Simulation summary

| Crystal | Symmetry | Method | Result |
|---|---|---|---|
| Na2In2B2P4O16(OH)2 | P21/c, No. 14 | r²SCAN | Vzz(Na) -0.69 ×10²¹ V/m²; η of the EFG at Na 0.47; unsigned quadrupole coupling constant (QCC) of Na 1.73 MHz; highest pure quadrupole resonance frequency of sodium 0.893 MHz; Vzz(In) 2.85 ×10²¹ V/m²; η of the EFG at In 0.80 |
| C28H46Mn | P-1, No. 2 | r2SCAN+rVV10 | Vzz(Mn) 4.93 ×10²¹ V/m²; η of the EFG at Mn 0.26; unsigned quadrupole coupling constant (QCC) of Mn 39.3 MHz; highest pure quadrupole resonance frequency of manganese 11.6 MHz |
| CsKBr2F2 | I4mm | r2SCAN+rVV10 | Vzz(Cs) 6.20 ×10²¹ V/m²; η of the EFG at Cs 0.00; unsigned quadrupole coupling constant (QCC) of Cs 0.514 MHz; highest pure quadrupole resonance frequency of cesium 0.110 MHz; Vzz(K) -1.11 ×10²¹ V/m²; η of the EFG at K 0.00 |
| lead iodate | P21/c, No. 14 | r²SCAN | Vzz(Pb) 8.99 ×10²¹ V/m²; η of the EFG at Pb 0.37 |
| Rb2Pt(IO3)6 | R-3, No. 148 | r²SCAN | Vzz(Rb) 3.61 ×10²¹ V/m²; η of the EFG at Rb 0.00; unsigned quadrupole coupling constant (QCC) of Rb 11.7 MHz; highest pure quadrupole resonance frequency of rubidium 5.83 MHz; Vzz(I) -54.7 ×10²¹ V/m²; η of the EFG at I 0.32 |
| FeAlO3 | Pnma, No. 62 | r2SCAN+U | Vzz(Fe) -5.59 ×10²¹ V/m²; η of the EFG at Fe 0.95; Vzz(Al) 1.67 ×10²¹ V/m²; η of the EFG at Al 0.36; unsigned quadrupole coupling constant (QCC) of Al 5.91 MHz; highest pure quadrupole resonance frequency of aluminum 1.73 MHz |
| TlSr2MnO5 | P4/mmm, No. 123 | r2SCAN+U | Vzz(Tl) -49.3 ×10²¹ V/m²; η of the EFG at Tl 0.00; Vzz(Sr) -4.85 ×10²¹ V/m²; η of the EFG at Sr 0.00; unsigned quadrupole coupling constant (QCC) of Sr 35.8 MHz; highest pure quadrupole resonance frequency of strontium 5.97 MHz |
| La2ZnGa7 | P-4m2, No. 115 | r²SCAN | Vzz(La) 4.21 ×10²¹ V/m²; η of the EFG at La 0.47; unsigned quadrupole coupling constant (QCC) of La 21.0 MHz; highest pure quadrupole resonance frequency of lanthanum 4.39 MHz; Vzz(Zn) -4.38 ×10²¹ V/m²; η of the EFG at Zn 0.00 |
| YCoZn2 | Cmcm | r²SCAN | Vzz(Zn) -3.46 ×10²¹ V/m²; η of the EFG at Zn 0.72; unsigned quadrupole coupling constant (QCC) of Zn 10.2 MHz; highest pure quadrupole resonance frequency of zinc 2.83 MHz |
| MgBr2·9H2O | C2/c, No. 15 | r2SCAN+rVV10 | Vzz(Mg) 0.92 ×10²¹ V/m²; η of the EFG at Mg 0.14; unsigned quadrupole coupling constant (QCC) of Mg 4.44 MHz; highest pure quadrupole resonance frequency of magnesium 1.33 MHz; Vzz(Br) 4.71 ×10²¹ V/m²; η of the EFG at Br 0.49 |
| Nb2Te3O11 | P21212, No. 18 | r²SCAN | Vzz(Nb) -3.52 ×10²¹ V/m²; η of the EFG at Nb 0.32; unsigned quadrupole coupling constant (QCC) of Nb 27.3 MHz; highest pure quadrupole resonance frequency of niobium 4.51 MHz |
| YFeCoP2 | I-4m2, No. 119 | r²SCAN | Vzz(Y) -2.51 ×10²¹ V/m²; η of the EFG at Y 0.07; Vzz(Fe) 2.52 ×10²¹ V/m²; η of the EFG at Fe 0.00; Vzz(Co) -1.54 ×10²¹ V/m²; η of the EFG at Co 0.00 |
| Rb2PbSi2O7 | C2/c, No. 15 | r²SCAN | Vzz(Si) 2.51 ×10²¹ V/m²; η of the EFG at Si 0.40 |
| Y4Al3Sn | Pmm2, No. 25 | r²SCAN | Vzz(Sn) -6.50 ×10²¹ V/m²; η of the EFG at Sn 0.00 |
| V4Co5As5 | I-4, No. 82 | r²SCAN | Vzz(V) 0.67 ×10²¹ V/m²; η of the EFG at V 0.61; unsigned quadrupole coupling constant (QCC) of V 0.843 MHz; highest pure quadrupole resonance frequency of vanadium 0.174 MHz |
| LaNiPdSb2 | P4/nmm | r²SCAN | Vzz(La) -0.75 ×10²¹ V/m²; η of the EFG at La 0.00; unsigned quadrupole coupling constant (QCC) of La 3.73 MHz; highest pure quadrupole resonance frequency of lanthanum 0.799 MHz; Vzz(Ni) -0.25 ×10²¹ V/m²; η of the EFG at Ni 0.00 |
| La3Mg2Pd3In | Amm2, No. 38 | r²SCAN | Vzz(Mg) 0.79 ×10²¹ V/m²; η of the EFG at Mg 0.12; unsigned quadrupole coupling constant (QCC) of Mg 3.80 MHz; highest pure quadrupole resonance frequency of magnesium 1.14 MHz; Vzz(In) 2.39 ×10²¹ V/m²; η of the EFG at In 0.01 |
| La3CuN | P4/mbm, No. 127 | r2SCAN+rVV10 | Vzz(Cu) -3.48 ×10²¹ V/m²; η of the EFG at Cu 0.38; unsigned quadrupole coupling constant (QCC) of Cu 18.5 MHz; highest pure quadrupole resonance frequency of copper 9.46 MHz; Vzz(N) -0.38 ×10²¹ V/m²; η of the EFG at N 0.00 |
| Sr2Au4GaSi3 | P-4m2, No. 115 | r²SCAN | Vzz(Sr) 2.14 ×10²¹ V/m²; η of the EFG at Sr 0.40; unsigned quadrupole coupling constant (QCC) of Sr 15.8 MHz; highest pure quadrupole resonance frequency of strontium 2.60 MHz; Vzz(Ga) -5.19 ×10²¹ V/m²; η of the EFG at Ga 0.00 |
| BaPd5Al2 | Immm, No. 71 | r²SCAN | Vzz(Ba) 8.79 ×10²¹ V/m²; η of the EFG at Ba 0.07; unsigned quadrupole coupling constant (QCC) of Ba 50.2 MHz; highest pure quadrupole resonance frequency of barium 25.1 MHz; Vzz(Al) -1.43 ×10²¹ V/m²; η of the EFG at Al 0.60 |
| NbVSb4 | Cm, No. 8 | r²SCAN | Vzz(Nb) -5.47 ×10²¹ V/m²; η of the EFG at Nb 0.33; unsigned quadrupole coupling constant (QCC) of Nb 42.3 MHz; highest pure quadrupole resonance frequency of niobium 7.00 MHz; Vzz(V) -3.79 ×10²¹ V/m²; η of the EFG at V 0.25 |
| Sc6CrTe2 | P-62m, No. 189 | r²SCAN | Vzz(Cr) 2.75 ×10²¹ V/m²; η of the EFG at Cr 0.00; unsigned quadrupole coupling constant (QCC) of Cr 9.97 MHz; highest pure quadrupole resonance frequency of chromium 4.98 MHz; Vzz(Te) -4.14 ×10²¹ V/m²; η of the EFG at Te 0.00 |
| MgHf2C | P63/mmc | r²SCAN | Vzz(Mg) -2.62 ×10²¹ V/m²; η of the EFG at Mg 0.00; unsigned quadrupole coupling constant (QCC) of Mg 12.6 MHz; highest pure quadrupole resonance frequency of magnesium 3.78 MHz; Vzz(Hf) 14.2 ×10²¹ V/m²; η of the EFG at Hf 0.00 |
| MgAg6Au | P4/mmm, No. 123 | r²SCAN | Vzz(Mg) -0.28 ×10²¹ V/m²; η of the EFG at Mg 0.00; unsigned quadrupole coupling constant (QCC) of Mg 1.36 MHz; highest pure quadrupole resonance frequency of magnesium 0.408 MHz |